Simulation summary

- Ba2Cu2Cr2TeS5 (space group Pm): SevenNet-0 (machine-learned potential) polycrystalline shear modulus in the Voigt-Reuss-Hill approximation 22.09 GPa, Hill-averaged Young's modulus 58.36 GPa, frequency of the highest optical mode at Γ in the computed cell 293.2 cm⁻¹, formation energy referenced to the P21/m phases of BaCuCrTe3 and BaCuCrS3 42.83 meV atom⁻¹, VRH Poisson's ratio 0.321, longitudinal sound velocity v_l (polycrystalline) 4.137 km s⁻¹
- Sb6O13 (space group Imm2): DFT-r2SCAN E above hull 55 meV atom⁻¹, cohesive energy per atom 4.16 eV/atom, calculated density 5.69 g/cm3, formation energy E_f calculated with spin–orbit coupling (SOC) -1.399 eV/atom; vs experimental value: Sb6O13 (Fd-3m): formation enthalpy = -1.5305 eV/atom (298 K)